First-principles data

[r2SCAN+U] copper magnesium vanadium oxide (CuMg14VO16) [Pmmm]: spontaneous magnetization = 0.078 T, spin polarization at the Fermi level = 100 %
[r2SCAN+U] potassium iron technetium oxide (KFeTc2O8) [C2/m]: spontaneous magnetization = 0.18 T, spin polarization at the Fermi level = -100 %
[DFT (r2SCAN)] V4MoMn5 [P4/mmm]: spontaneous magnetization = 0.22 T, spin polarization at the Fermi level = 17 %
[r2SCAN+U] B7Fe3O14 [Cc]: spontaneous magnetization = 0.16 T
[DFT (r2SCAN)] AsGeNi14 [P4/mmm]: spontaneous magnetization = 0.52 T, spin polarization at the Fermi level = -71 %
[DFT (r2SCAN)] V-Mn-Ga compound V4Mn3Ga [Pmmm]: spontaneous magnetization = 0.11 T, spin polarization at the Fermi level = 28 %
[DFT (r2SCAN)] V-Cr-Ru compound V6Cr5Ru [Immm]: spontaneous magnetization = 0.19 T, spin polarization at the Fermi level = -64 %
[DFT (r2SCAN)] iron platinum oxide (Fe3PtO) [Pm-3m]: spontaneous magnetization = 1.92 T, spin polarization at the Fermi level = -67 %